Simulation summary

According to r²SCAN+rVV10, amorphous Ta₀.₆₈Nb₀.₁₈Al₀.₁₄O₂.₃₆ (remark: a learned potential made the glass) has an electronic dielectric constant of 4.27 and a static dielectric constant of 20.9.

According to r²SCAN+rVV10, amorphous Si₀.₃₈Al₀.₂₇Ca₀.₁₉B₀.₁₆OxNy (N/(N+O) = 0.38) (remark: a learned potential made the glass) has an electronic dielectric constant of 3.06 and a static dielectric constant of 8.11.

According to r²SCAN+rVV10, amorphous Zr₀.₆₈Hf₀.₁₆Y₀.₁₆O₁.₉₂ (remark: a learned potential made the glass) has an electronic dielectric constant of 4.49 and a static dielectric constant of 22.6.

At the r²SCAN+rVV10 level, amorphous Zn₀.₄Al₀.₃₁Ga₀.₂₉O₁.₃ (remark: a learned potential made the glass) shows an electronic dielectric constant of 3.34 and a static dielectric constant of 10.4.

At the r²SCAN+rVV10 level, amorphous Si58N29C8H5 at 2.353 g/cm³ (remark: a learned potential made the glass) shows an electronic dielectric constant of 8.09 and a static dielectric constant of 11.6.